Computed values

tetragonal ThAsSe [#129] / r2SCAN meta-GGA / conventional cell volume (6 atoms): 146.6 Å³
hexagonal ordered Ti2Se0.5S0.5 [#187] / SOGGA / cell volume: 96.28 Å³ / number of atoms in the cell: 6